[r2SCAN+DMFT at 600 K] Ru3O8 in P2_1/c, double counting: following, bands: r2scan, kelvin: 600: magnetic ions' share of the states at the poorer edge of the gap by DMFT, taken as 0 if there is no gap or a wide band sets it = 0.00 %
[PBEsol+DMFT at 600 K with a fixed double counting] AuMn3 in P4/mmm, double counting: fixed, kelvin: 600: magnetic ions' share of the states at the poorer edge of the gap by DMFT, taken as 0 if there is no gap or a wide band sets it = 0.00 %, mean lasting moment of the Mn atoms by DMFT = 3.70 μB
[r2SCAN+DMFT at 600 K] NaRh2O4 in Fd-3m, double counting: following, bands: r2scan, kelvin: 600: magnetic ions' share of the states at the poorer edge of the gap by DMFT, taken as 0 if there is no gap or a wide band sets it = 0.00 %
[PBEsol+DMFT at 600 K] MnBi3O7 in Pm: magnetic ions' share of the states at the poorer edge of the gap by DMFT, taken as 0 if there is no gap or a wide band sets it = 24 %
[PBEsol+DMFT at 600 K with a fixed double counting] NbS in P-6m2: magnetic ions' share of the states at the poorer edge of the gap by DMFT, taken as 0 if there is no gap or a wide band sets it = 0.00 %
[PBEsol+DMFT at 600 K with a fixed double counting] Sn3AlMn2Si3 in Cmcm, double counting: fixed, bands: pbesol, kelvin: 600: magnetic ions' share of the states at the poorer edge of the gap by DMFT, taken as 0 if there is no gap or a wide band sets it = 0.00 %
[r2SCAN+DMFT at 600 K] Cu2GdNaF8 in I422: magnetic ions' share of the states at the poorer edge of the gap by DMFT, taken as 0 if there is no gap or a wide band sets it = 79 %
[r2SCAN+DMFT at 600 K with a fixed double counting] NiFe3N in Pm-3m: magnetic ions' share of the states at the poorer edge of the gap by DMFT, taken as 0 if there is no gap or a wide band sets it = 0.00 %, mean lasting moment of the Fe atoms by DMFT = 1.43 μB
[PBEsol+DMFT at 600 K with a fixed double counting] PtPd2Co2Fe in Amm2, double counting: fixed, bands: pbesol, kelvin: 600: magnetic ions' share of the states at the poorer edge of the gap by DMFT, taken as 0 if there is no gap or a wide band sets it = 0.00 %, mean lasting moment of the Fe atoms by DMFT = 2.86 μB
[r2SCAN+DMFT at 600 K] Ba7Mo4Tc4O24 in P-43m, double counting: following, bands: r2scan, kelvin: 600: magnetic ions' share of the states at the poorer edge of the gap by DMFT, taken as 0 if there is no gap or a wide band sets it = 0.00 %
[r2SCAN+DMFT at 600 K with a fixed double counting] GaTiFe2 in I4/mmm, double counting: fixed, bands: r2scan, kelvin: 600: magnetic ions' share of the states at the poorer edge of the gap by DMFT, taken as 0 if there is no gap or a wide band sets it = 0.00 %
[PBEsol+DMFT at 600 K with a fixed double counting] AlFe4Zr in F-43m: magnetic ions' share of the states at the poorer edge of the gap by DMFT, taken as 0 if there is no gap or a wide band sets it = 0.00 %, mean lasting moment of the Fe atoms by DMFT = 1.10 μB
[PBEsol+DMFT at 600 K with a fixed double counting] Fe7MoY4Si8 in C2, double counting: fixed, bands: pbesol, kelvin: 600: magnetic ions' share of the states at the poorer edge of the gap by DMFT, taken as 0 if there is no gap or a wide band sets it = 0.00 %
[r2SCAN+DMFT at 600 K with a fixed double counting] Pb2Pd3As in Cmc2_1: magnetic ions' share of the states at the poorer edge of the gap by DMFT, taken as 0 if there is no gap or a wide band sets it = 0.00 %
[r2SCAN+DMFT at 600 K with a fixed double counting] Ti12Zr6O in R-3m: magnetic ions' share of the states at the poorer edge of the gap by DMFT, taken as 0 if there is no gap or a wide band sets it = 0.00 %